{"formula": "Mg2Ir2Si", "sg": "P4/mbm, No. 127", "xc": "MACE-MPA-0 (machine-learned potential)", "unit cell volume [Å³]": 163.3, "number of formula units Z": 2}
{"formula": "RbBiF4", "sg": "R-3m, No. 166", "xc": "LDA", "cell volume (hexagonal axes, 18 atoms) [Å³]": 310.2}
{"formula": "BaSrCa2Au4", "sg": "R-3m, No. 166", "xc": "r²SCAN", "unit cell volume (hexagonal axes) [Å³]": 679.9, "number of atoms in the cell": 24}
{"formula": "NbSBr2", "sg": "C2, No. 5", "xc": "LDA", "cell volume [Å³]": 391.1, "number of atoms in the cell": 16, "volume per atom [Å³]": 24.44}
{"formula": "Ta3Nb4W2", "sg": "C2/m", "xc": "r²SCAN", "conventional cell volume [Å³]": 314.3, "number of atoms in the cell": 18}
{"formula": "ZrTiO4", "sg": "P2/c, No. 13", "xc": "PBE", "unit cell volume [Å³]": 157.7, "number of atoms in the cell": 12, "volume per atom [Å³]": 13.14}
{"formula": "BeHgZn2Te4", "sg": "Pm, No. 6", "xc": "PBEsol", "unit cell volume (8 atoms) [Å³]": 223.2}
{"formula": "PtPd3", "sg": "R-3m", "xc": "PET-OMat-S (machine-learned potential)", "unit cell volume (hexagonal axes) [Å³]": 184.1, "number of atoms in the cell": 12, "volume per atom [Å³]": 15.34}
{"formula": "TaNbAs2", "sg": "Cm, No. 8", "xc": "PET-OMat-S (machine-learned potential)", "cell volume (24 atoms) [Å³]": 426.1}
{"formula": "Li2SrTiO4", "sg": "I-42m", "xc": "r²SCAN", "cell volume V [Å³]": 192.2, "number of formula units Z": 2}
{"formula": "LiZnN", "sg": "P-43m", "xc": "PBE", "cell volume V (12 atoms) [Å³]": 124.6}
{"formula": "In3GaAsBi3", "sg": "R3m", "xc": "r²SCAN+rVV10", "cell volume V (hexagonal axes) [Å³]": 809.4, "number of formula units Z": 3}
{"formula": "Pd3In2Sn3", "sg": "R-3m, No. 166", "xc": "HSE06", "unit cell volume (hexagonal axes) [Å³]": 493.8, "number of atoms in the cell": 24, "volume per atom [Å³]": 20.57}
{"formula": "Ag2CuAu9", "sg": "C2/m, No. 12", "xc": "PBEsol", "cell volume (24 atoms) [Å³]": 396.6}
{"formula": "InTe", "sg": "P-6m2, No. 187", "xc": "MACE-MPA-0+D3(BJ) (machine-learned potential)", "unit-cell volume [Å³]": 281.9, "number of formula units Z": 4}
{"formula": "Ni2IrPt2", "sg": "C2/m", "xc": "r²SCAN+rVV10", "unit-cell volume [Å³]": 132.4, "number of formula units Z": 2}
{"formula": "MgGeSe2", "sg": "P4/mmm, No. 123", "xc": "r²SCAN", "unit-cell volume (4 atoms) [Å³]": 85.29}
{"formula": "Zr2Te", "sg": "P4/nmm, No. 129", "xc": "r²SCAN+D4", "unit-cell volume (6 atoms) [Å³]": 149.2}
{"formula": "KCuTe", "sg": "P-6m2, No. 187", "xc": "r²SCAN", "volume of the unit cell (3 atoms) [Å³]": 86.47, "volume per atom [Å³]": 28.82}
{"formula": "MgHgTe2", "sg": "P-4m2, No. 115", "xc": "PBEsol", "unit cell volume [Å³]": 136.1, "number of formula units Z": 1}
{"formula": "CsLiSO4", "sg": "Pnma, No. 62", "xc": "LAK", "unit cell volume [Å³]": 446.3, "number of atoms in the cell": 28}
{"formula": "SrPd2Bi2", "sg": "P21/m, No. 11", "xc": "r²SCAN+rVV10", "conventional cell volume [Å³]": 251.2, "number of formula units Z": 2}
{"formula": "WO3", "sg": "Pnma, No. 62", "xc": "r²SCAN+U", "unit-cell volume (16 atoms) [Å³]": 206.2}
{"formula": "CsKYInCl6", "sg": "R3, No. 146", "xc": "r²SCAN", "unit-cell volume (hexagonal axes, Z = 3) [Å³]": 1027}